DFT results

With DFT-r2SCAN, we obtain for cubic WMo3 (Fm-3m) a volume of the conventional unit cell of 251.2 Å³ and a number of formula units Z of 4.

Calculations on hexagonal Nb4Au3 (P6/mmm) with DFT-HSE06 yield a volume of the conventional unit cell of 124.1 Å³ and a number of formula units Z of 1.